At the BEEF-vdW level, Hf2 N1 Sc1 in P21/m, monoclinic (compare: mixture) shows an E_f (BEEF-vdW) of -0.899 eV per atom, a σ(ΔEf) over the BEEF-vdW ensemble of 0.113 eV per atom, a spread in the energy relative to the mixture of competing phases of 40 meV atom⁻¹ and a fraction of ensemble samples in which its formation from the competing phases is energetically favourable of 9 %.